r²SCAN run on Sc6Zn5Si (scandium zinc silicide) in Cmmm finished: nearest neighbours (Sc–Zn) = 2.79 Å, nearest neighbours (Sc–Si) = 2.85 Å
r²SCAN run on Y2Cu2O5 (yttrium copper oxide) in Pnma, at T = 600 K finished: frequency below which heat is carried (50%) = 48 cm-1, frequency below which heat is carried (90%) = 140 cm-1
r²SCAN run on La6Mg3W4N16 (lanthanum magnesium tungsten nitride) in I-43d finished: volume = 15.5 Å³ per atom
PET-OMat-S (machine-learned potential) run on Y2RuZnC (yttrium ruthenium zinc carbide) in P4/mmm, ε_biax = -1% in the (100) plane finished: energy relative to the unstrained cell = 3.803 meV/atom, mean in-plane stress, positive in tension = -3.273 GPa
r²SCAN run on Sc2PtAlS (scandium platinum aluminum sulfide) in P4/nmm finished: mean Bader charge (Sc) = 1.66 e, mean Bader charge (Pt) = -3.35 e, mean Bader charge (Al) = 1.60 e, mean Bader charge (S) = -1.57 e
r²SCAN run on Pt-Zn compound Pt3Zn2 in P4/mmm finished: states at Fermi level with spin-orbit coupling = 0.40 per eV per atom, cohesive energy with spin-orbit coupling = 4.15 eV/atom
r²SCAN+U+rVV10 run on Na2MnSnCl6 in R3 finished: field gradient Vzz (Mn) = 0.29 ×10²¹ V/m², field gradient's asymmetry (Mn) = 0.00, quadrupole coupling size (Mn) = 2.30 MHz, highest NQR line (Mn) = 0.691 MHz, field gradient Vzz (Sn) = 0.86 ×10²¹ V/m², field gradient's asymmetry (Sn) = 0.06
r²SCAN run on CdZnO2 (cadmium zinc oxide) in Pmn21 finished: mean phonon frequency (Cd) = 120 cm-1, mean phonon frequency (Zn) = 179 cm-1, mean phonon frequency (O) = 419 cm-1
r²SCAN run on Zr-Nb-Co compound ZrNb2Co9 in R-3m finished: density = 8.69 g/cm³
r²SCAN run on Mg-Ni-Rh compound Mg4NiRh3 in R-3m finished: nearest neighbours (Mg–Rh) = 2.62 Å, nearest neighbours (Mg–Ni) = 2.66 Å
r²SCAN+rVV10 shifted to the HSE06 gap run on Ni(C2H8N2)(C2O4) in C2/m finished: onset of direct absorption at 1 per μm = 4.17 eV, calculated onset above band gap = 0.37 eV, onset of direct absorption at 10 per μm = 4.85 eV, direct absorption at 589 nm = 0.00 per μm, efficiency of an ideal solar cell 0.5 μm thick by direct absorption = 0.0 %
HSE06+D3 run on Li3P in P63/mmc finished: calculated least direct gap = 2.79 eV, density = 1.63 g/cm³, energy above competing phases = 14 meV/atom [lab value: density = 1.43 g/cm³ (hexagonal)]
r²SCAN with HSE06 band edges run on olivine-type MgAl2S4, Li-for-Mg substitution (LiMg), in the growth regime where the defect forms most readily finished: formation energy with Fermi level in mid gap = 0.18 eV
r²SCAN run on Li4LaCu3F12 (lithium lanthanum copper fluoride) in Im-3 finished: calculated band gap = 0.00 eV
r²SCAN run on Ba2AuSn3 in Fmmm finished: states at the Fermi level per eV per atom of its element (Ba 5d) = 0.26, states at the Fermi level per eV per atom of its element (Au 5d) = 0.034, states at the Fermi level per eV per atom of its element (Sn 5s) = 0.012, states at the Fermi level per eV per atom of its element (Sn 5p) = 0.20
r²SCAN+rVV10 run on NaAgSnBr6 (sodium silver tin bromide) in P312 finished: nearest neighbours (Sn–Br) = 2.63 Å, nearest neighbours (Ag–Br) = 2.82 Å, nearest neighbours (Na–Br) = 2.97 Å
r²SCAN run on CaSi7N10 in Pc finished: volume = 11.8 Å³ per atom
GGA-PBEsol run on Mo4N3 (molybdenum nitride) in Imm2, (121)-oriented surface finished: surface energy = 2.66 J/m²
r²SCAN+U run on CaNpZrO6 (calcium neptunium zirconium oxide) in P-31c finished: quadrupole coupling size (Zr) = 33.0 MHz, highest NQR line (Zr) = 9.91 MHz, field gradient Vzz (O) = 2.43 ×10²¹ V/m², field gradient's asymmetry (O) = 0.67, quadrupole coupling size (O) = 1.51 MHz, highest NQR line (O) = 0.420 MHz
r²SCAN run on YCu4Sn in F-43m finished: states at Fermi level with spin-orbit coupling = 0.58 per eV per atom
r²SCAN run on Sr-Ca-Pd compound SrCaPd2 in Amm2 finished: states at the Fermi level per eV per atom of its element (Sr 4d) = 0.30, states at the Fermi level per eV per atom of its element (Ca 3d) = 0.19, states at the Fermi level per eV per atom of its element (Pd 4d) = 0.10
r²SCAN+rVV10 run on C3H3N3S3 in P-1 finished: hole mass (at 7° from c) = 1.4 m_e, hole mass (at 6° from the normal to the bc plane) = 3.0 m_e, hole mass (at 21° from the normal to the ac plane) = 7.6 m_e
r²SCAN run on CaCuCrSe3 (calcium copper chromium selenide) in P21/m finished: mean Bader basin volume (Ca) = 13.9 Å³, mean Bader basin volume (Cu) = 12.8 Å³, mean Bader basin volume (Cr) = 10.9 Å³, mean Bader basin volume (Se) = 28.5 Å³
r²SCAN+rVV10 run on CsPbIBr2 in P4/mbm finished: formation energy = -1.37 eV per atom